{"formula": "Ba₂USe₂S₂", "sg": "I4/mmm", "xc": "HSE06", "calculated energy band gap [eV]": 1.23}